Simulation summary

Calculations on LaAg3B2 (P6/mmm) (on the lattice of LaRh3B2) with GGA-PBE yield a density of states N(E) averaged over approximately EF ± 0.2 eV of 0.491 states/eV per atom.

Calculations on TiAg2Al (P4mm) (on the lattice of TiCu2Al) with DFT-LDA yield a density of states N(E) averaged over approximately EF ± 0.2 eV of 0.544 states/eV per atom and a mean carrier speed at the Fermi energy of 4.435 10⁵ m/s.

With DFT-LDA, we obtain for B2 CoAl (Pm-3m) (-2% uniaxial strain along [001]) a density of states N(E) averaged over approximately EF ± 0.2 eV of 0.426 states/eV per atom.

Calculations on rock-salt TiC (Fm-3m) (+3.38% shear strain between [110] and [001]) with GGA-PBE yield a density of states N(E) averaged over approximately EF ± 0.2 eV of 0.154 states/eV per atom, a mean carrier speed at the Fermi energy of 5.360 10⁵ m/s, a ħω_p (directional average) of 3.631 eV, a ρ0λ averaged over transport directions of 22.98 10⁻¹⁶ Ω m², an energy relative to the unstrained structure of 5.849 meV per atom and a shear stress σs of 5.542 GPa.

With WC, we obtain for AuCu3-type Pd3Lu a density of states N(E) averaged over approximately EF ± 0.2 eV of 0.637 states/eV per atom and a mean carrier speed at the Fermi energy of 3.900 10⁵ m/s.

Calculations on SrNa (Pm-3m) with r²SCAN yield a density of states N(E) averaged over approximately EF ± 0.2 eV of 0.756 states/eV per atom, a mean carrier speed at the Fermi energy of 6.681 10⁵ m/s, a ħω_p (directional average) of 4.734 eV and a ρ0λ averaged over transport directions of 16.14 10⁻¹⁶ Ω m².

Calculations on CsCl-type MgAu (-2.4% uniaxial strain along [001], other dimensions held) with vdW-DF-cx yield a density of states N(E) averaged over approximately EF ± 0.2 eV of 0.270 states/eV per atom, a mean carrier speed at the Fermi energy of 13.14 10⁵ m/s, a ħω_p (directional average) of 8.902 eV, a Drude plasma frequency for light polarized in the basal plane of 8.925 eV, a c-axis Drude plasma frequency of 8.856 eV and a ρ0λ averaged over transport directions of 8.617 10⁻¹⁶ Ω m².

Calculations on TiGa (Pm-3m) with GGA-PBEsol yield a density of states N(E) averaged over approximately EF ± 0.2 eV of 1.356 states/eV per atom, a mean carrier speed at the Fermi energy of 2.621 10⁵ m/s, a ħω_p (directional average) of 4.807 eV and a ρ0λ averaged over transport directions of 7.546 10⁻¹⁶ Ω m².

With r²SCAN, we obtain for Heusler ZrPd2Al (Fm-3m) a density of states N(E) averaged over approximately EF ± 0.2 eV of 0.639 states/eV per atom and a mean carrier speed at the Fermi energy of 4.491 10⁵ m/s.

With r²SCAN, we obtain for CdMg2Bi2 (P-3m1) a density of states N(E) averaged over approximately EF ± 0.2 eV of 0.186 states/eV per atom.

Calculations on WRu2Pt (Fm-3m) with r2SCAN+SOC yield a density of states N(E) averaged over approximately EF ± 0.2 eV of 1.007 states/eV per atom and a mean carrier speed at the Fermi energy of 3.705 10⁵ m/s.

With GGA-PBE, we obtain for hexagonal NbB2 a density of states N(E) averaged over approximately EF ± 0.2 eV of 0.345 states/eV per atom, a mean carrier speed at the Fermi energy of 8.118 10⁵ m/s, a ħω_p (directional average) of 8.395 eV, a Drude plasma frequency for light polarized in the basal plane of 8.292 eV, a c-axis Drude plasma frequency of 8.599 eV and a ρ0λ averaged over transport directions of 6.062 10⁻¹⁶ Ω m².

Calculations on In3NPAs (P3m1) (+4.5% biaxial strain in the (0001) plane, other dimensions held) with r2SCAN+D3(BJ) yield a density of states N(E) averaged over approximately EF ± 0.2 eV of 0.088 states/eV per atom.

Calculations on a nanosheet of HfTe2 (two layers, turned 180°, Te over Hf) with DFT-LDA yield a density of states N(E) averaged over approximately EF ± 0.2 eV of 0.290 states/eV per atom.

Calculations on B33 ZrNi (Cmcm) with GGA-PBE yield a density of states N(E) averaged over approximately EF ± 0.2 eV of 0.680 states/eV per atom and a mean carrier speed at the Fermi energy of 3.151 10⁵ m/s.

Calculations on TaVC2 (P3m1) (on the lattice of TaSiC2) with GGA-PBEsol yield a density of states N(E) averaged over approximately EF ± 0.2 eV of 0.802 states/eV per atom, a mean carrier speed at the Fermi energy of 3.092 10⁵ m/s, a ħω_p (directional average) of 4.744 eV, a Drude plasma frequency for light polarized in the basal plane of 3.655 eV, a c-axis Drude plasma frequency of 6.387 eV and a ρ0λ averaged over transport directions of 8.529 10⁻¹⁶ Ω m².

Calculations on PbGaGeH (P3m1) with rSCAN yield a density of states N(E) averaged over approximately EF ± 0.2 eV of 0.164 states/eV per atom and a mean carrier speed at the Fermi energy of 5.858 10⁵ m/s.

Calculations on LaAuGe (P63mc) with GGA-PBEsol (remark: doubtful) yield a density of states N(E) averaged over approximately EF ± 0.2 eV of 0.180 states/eV per atom.

With GGA-PBEsol, we obtain for TiTa2VC4 (P4/mmm) a density of states N(E) averaged over approximately EF ± 0.2 eV of 0.395 states/eV per atom, a G_Hill of 231.2 GPa, an E_Hill of 558.7 GPa, an elastic stiffness c11 of 717.7 GPa, an elastic stiffness c12 of 122.4 GPa and an elastic stiffness c13 of 117.3 GPa.

Calculations on B1 HfC (+4.5% shear strain between [001] and [110]) with r²SCAN yield a density of states N(E) averaged over approximately EF ± 0.2 eV of 0.127 states/eV per atom, a ħω_p (directional average) of 3.668 eV, a ρ0λ averaged over transport directions of 27.57 10⁻¹⁶ Ω m², an energy relative to the unstrained structure of 14.69 meV per atom and a shear stress σs of 8.375 GPa.

With GGA-PBEsol, we obtain for cubic ReO3 a density of states N(E) averaged over approximately EF ± 0.2 eV of 0.216 states/eV per atom and a mean carrier speed at the Fermi energy of 8.772 10⁵ m/s.

Calculations on Li2PdAl (F-43m) with r²SCAN yield a density of states N(E) averaged over approximately EF ± 0.2 eV of 0.348 states/eV per atom and a mean carrier speed at the Fermi energy of 8.997 10⁵ m/s.

With GGA-PBEsol, we obtain for delafossite PdCoO2 (remark: doubtful) a density of states N(E) averaged over approximately EF ± 0.2 eV of 0.176 states/eV per atom and a mean carrier speed at the Fermi energy of 4.792 10⁵ m/s.

With DFT-LDA, we obtain for SiC (P63/mmc) a density of states N(E) averaged over approximately EF ± 0.2 eV of 0.107 states/eV per atom.

Calculations on PdAu3 (I4/mmm) with GGA-PBEsol yield a density of states N(E) averaged over approximately EF ± 0.2 eV of 0.325 states/eV per atom and a mean carrier speed at the Fermi energy of 9.172 10⁵ m/s.

With GGA-PBEsol, we obtain for Pt2GeSi (Pmm2) (on the lattice of Ni2GeSi) a density of states N(E) averaged over approximately EF ± 0.2 eV of 0.107 states/eV per atom, a ħω_p (directional average) of 4.775 eV and a ρ0λ averaged over transport directions of 22.91 10⁻¹⁶ Ω m².

Calculations on TiNbMoAl (F-43m) (on the lattice of TiNbMoRu) with GGA-PBEsol (remark: doubtful) yield a density of states N(E) averaged over approximately EF ± 0.2 eV of 0.343 states/eV per atom and a ħω_p (directional average) of 1.631 eV.

With DFT-LDA, we obtain for L12 ScPt3 (Pm-3m) a density of states N(E) averaged over approximately EF ± 0.2 eV of 0.660 states/eV per atom and a mean carrier speed at the Fermi energy of 4.038 10⁵ m/s.

With GGA-PBE, we obtain for cubic Mg2Sn (at 1 GPa) (remark: doubtful) a density of states N(E) averaged over approximately EF ± 0.2 eV of 0.075 states/eV per atom.

Calculations on Ti3Mo3Al2 (R32) with GGA-PBEsol yield a density of states N(E) averaged over approximately EF ± 0.2 eV of 1.165 states/eV per atom, a G_Hill of 60.50 GPa, an E_Hill of 162.3 GPa, an elastic stiffness c11 of 247.4 GPa, an elastic stiffness c12 of 134.5 GPa and an elastic stiffness c13 of 127.3 GPa.

Calculations on Ta2Re3 (R-3m) with LDA (VWN) yield a density of states N(E) averaged over approximately EF ± 0.2 eV of 0.644 states/eV per atom.

Calculations on RuO2 (P42/mnm) with LAK yield a density of states N(E) averaged over approximately EF ± 0.2 eV of 0.450 states/eV per atom.